DFT results

formula, space group, functional, result
In₅Al₂GaN₈, No. 8, HISS, unit cell volume (32 atoms) 424.3 Å³
NiAs-type BeTe, No. 194, GGA-PBE, unit cell volume 77.09 Å³; number of atoms in the cell 4
MgPbF₆, No. 225, GGA-PBEsol, unit cell volume (Z = 4) 533.5 Å³
CrB-type CaSi, -, optB88-vdW, unit cell volume 187.7 Å³; number of formula units Z 4